Calculated properties

Pd₅Y₃ (Cmcm, #63) / r2SCAN / net magnetisation per formula unit 0.00 μB
FePt₂Ir (Pmmm, #47) / r2SCAN (remark: not the ground state) / net magnetisation per formula unit 4.18 μB
NbTaV₂O₈ (Immm, #71) / PBEsol (remark: another spin order may be lower) / magnetic moment 3.90 μB per formula unit
ScRhPd6 (Fm-3m) / PBE / net magnetisation per formula unit 0.00 μB
Ti3VO8 (C2/m) / HSE06 (remark: another spin order may be lower) / magnetic moment 1.00 μB/formula unit
Ca2PbO4 (Pbam) / HSE06 / net moment 0.00 μB/formula unit
Ni₃Pt₄Fe (I4/mmm, #139) / r2SCAN / total magnetic moment 7.66 μB/formula unit
Hf₃C₂N (I4/mmm, #139) / r2SCAN / net magnetic moment 0.00 μB per formula unit